Computed values

1. Hf5Si3N (P6_3/mcm, no. 193): r²SCAN g(EF) 0.30 per eV per atom
2. La2Zn4SnGe3 (P-4m2): r²SCAN spectral width of the indefinite-permittivity range 0.00 eV, interband ε2 averaged over 800–2500 nm 37